Cu₂HgSiSe₄ in I-42m | r²SCAN+D3(BJ) | unit cell volume (Z = 2) 356.5 Å³
Ru₅Pt in P-6m2 | r2SCAN | unit cell volume 82.87 Å³ | number of atoms in the cell 6
CdZn₇P₁₆ in C2 | r2SCAN | unit cell volume 1928 Å³ | number of formula units Z 4
Ga2SeTe2 in Cm | r2SCAN | unit cell volume 302.1 Å³ | number of formula units Z 2
C14 TiCr2 in P63/mmc | r2SCAN | unit cell volume (Z = 4) 159.0 Å³
RbNa3Li12Si4O16 in I4/m | r2SCAN | unit cell volume 738.7 Å³ | number of atoms in the cell 72
LiThCu₄ in Cmmm | r2SCAN | unit cell volume 186.2 Å³ | number of formula units Z 2 | volume per atom 15.52 Å³
InAl₄As₄Sb in I-4m2 | r2SCAN | unit cell volume 503.4 Å³ | number of formula units Z 2 | volume per atom 25.17 Å³
Fe in Fd-3m | PBE | unit cell volume 292.3 Å³ | number of atoms in the cell 24
Bi₂S₂Se in R-3m | rev-vdW-DF2 | unit cell volume (hexagonal axes) 406.5 Å³ | number of formula units Z 3
Sc₆BCSn₂ in Fm-3m | PBEsol | unit cell volume 750.2 Å³ | number of atoms in the cell 40 | volume per atom 18.75 Å³
Pb₂AsTaO₆ in Pmm2 | rev-vdW-DF2 | unit cell volume (Z = 1) 146.2 Å³ | volume per atom 14.62 Å³
SbSeBr in P6₃mc | LDA | unit cell volume 166.7 Å³ | number of atoms in the cell 6
BaAgGe in P-6m2 | r2SCAN | unit cell volume (Z = 1) 86.79 Å³
SrCaAgSb in F-43m | PET-OMAD-S (machine-learned potential) | unit cell volume 443.8 Å³ | number of formula units Z 4 | volume per atom 27.74 Å³
Ga₄OSe₄ in Amm2 | r2SCAN | unit cell volume 434.7 Å³ | number of formula units Z 2
CaMgOS in Cm | PBEsol (remark: doubtful: the cells may differ in a second way, such as a distortion that only some of them made, so their differences needn't come from the stated change) | unit cell volume (Z = 8) 590.2 Å³
NbAu₂Ag in P4/mmm | LDA | unit cell volume 65.93 Å³ | number of formula units Z 1
ZrTiC in C2/m | r2SCAN | unit cell volume 182.9 Å³ | number of atoms in the cell 12 | volume per atom 15.24 Å³
Al₅InSb₂As₄ in P3m1 | r2SCAN | unit cell volume (12 atoms) 310.9 Å³ | volume per atom 25.90 Å³
BiSb in R3m | PBE | unit cell volume (hexagonal axes, 6 atoms) 206.0 Å³
K₄AuCuAsP in Cm | AM05+U | unit cell volume 442.9 Å³ | number of formula units Z 2 | volume per atom 27.68 Å³
Ti₄CrN₅ in Immm | vdW-DF2 | unit cell volume 201.8 Å³ | number of formula units Z 2
Zr₂Se in P6₃/mmc | r2SCAN | unit cell volume (Z = 2) 131.6 Å³
Mg₂In₃ in R-3m | LDA | unit cell volume (hexagonal axes, 15 atoms) 338.4 Å³
Ba₄MgTe₅ in R-3m | r2SCAN | unit cell volume (hexagonal axes, Z = 3) 1204 Å³ | volume per atom 40.12 Å³
Mg32Si15C in Im-3m | r²SCANh | unit cell volume 1981 Å³ | number of atoms in the cell 96
Na₈S₃O in Pm-3m | r²SCAN+rVV10 | unit cell volume (Z = 1) 242.3 Å³
RbY₂TlS₄ in P-6m2 | r2SCAN | unit cell volume 214.2 Å³ | number of atoms in the cell 8
Sn₂SiGe₃ in P3m1 | r2SCAN | unit cell volume (Z = 2) 313.9 Å³ | volume per atom 26.16 Å³
ordered Ga₀.₇₅Al₀.₂₅Sb in Pmm2 | BEEF-vdW | unit cell volume 245.0 Å³ | number of atoms in the cell 8
Ga₂Sn₂O₃ in P6₃/mmc | r²SCAN+rVV10 | unit cell volume 220.1 Å³ | number of atoms in the cell 14 | volume per atom 15.72 Å³